Simulation summary

r2SCAN gives the (11-20) surface of ZnS [P3m1] (ending in ZnS over ZnS) a perpendicular relaxation of the outermost zinc atoms away from the slab's central plane of -0.43 Å and a perpendicular relaxation of the outermost sulfur atoms away from the slab's central plane of 0.12 Å. r2SCAN gives the (10-10) facet of BiInO2 [P63/mmc] (BiO2-terminated, with 2 In beneath) a perpendicular relaxation of the outermost bismuth atoms away from the slab's central plane of -0.01 Å and a perpendicular relaxation of the outermost oxygen atoms away from the slab's central plane of -0.18 Å. r2SCAN predicts that the (110) facet of Ca2Pt2Ga [C2/c] (Ca-terminated, with Pt beneath) has a perpendicular relaxation of the outermost calcium atoms away from the slab's central plane of -0.17 Å. r²SCAN+U predicts that the (10-1) facet of Nb9MoO25 [C2] (terminated by a half-occupied layer of O, with NbO beneath) has a perpendicular relaxation of the outermost oxygen atoms away from the slab's central plane of -0.27 Å.